Computed values

At the DFT-r2SCAN level, ZnMnAl4Se8 (space group C2) shows an average phonon frequency of the Zn atoms of 138 cm^-1, an average phonon frequency of the Mn atoms of 164 cm^-1, an average phonon frequency of the Al atoms of 312 cm^-1 and an average phonon frequency of the Se atoms of 148 cm^-1.
At the DFT-r2SCAN level, the (0001) face of Ta3Ga2C2 (space group P-3m1, No. 164) shows a workfunction of 4.63 eV.
At the DFT-r2SCAN level, Rb3ReF8 (space group P63mc, No. 186) shows a θ_CW of 0.015 K.
At the DFT-r2SCAN level, KO3 (space group I4/mcm) shows a theoretical energy gap of 1.73 eV.
According to DFT-r2SCAN, the (100) face of BaPd4Ge4 (space group I4/m, No. 87) (8.6 Å film) has a nearest-neighbor distance averaged over all atoms of 2.545 angstrom, a separation of the film's two opposite outermost atomic planes of 7.123 angstrom and a smallest interatomic separation of 2.409 angstrom.
At the DFT-r2SCAN level, La3Rh7Ir2 (space group R-3m, No. 166) shows a N(E_F) including spin-orbit coupling of 0.94 per eV per atom and a cohesion energy calculated with SO coupling of 5.62 eV per atom.
At the DFT-r2SCAN level, the (010) face of gunningite (ZnSO4·H2O) (terminated by 2 O, with 2 H beneath) shows a surface energy σ of 0.56 J/m^2.
At the r²SCAN+U level, the (0001) face of MnGe(BO3)2 (space group R-3, No. 148) (terminated by a half layer of Mn, with BO3 beneath) shows a magnetization integrated within the sphere around each topmost Mn atom of 3.94 μ_B.
According to SevenNet-0 (machine-learned potential), GaB2NAs2 (space group P3m1, No. 156) has a heat of formation of -0.14 eV per atom.
According to DFT-r2SCAN, Er2O2Te (space group C2/c) has a shear modulus of 31 GPa and a Young modulus of 81 GPa.
According to DFT-r2SCAN, EuF3 (space group Pnma) (at 300 K) has a ρc_v of 2.87 MJ/(m³ K).
According to r²SCAN+rVV10, ordered BiTe0.5Se2.5 (space group P-3, No. 147) has a density ρ of 6.71 g cm⁻³, an energy relative to the most stable decomposition products of 14 meV atom⁻¹ and a cohesive energy (E_coh) of 2.90 eV per atom.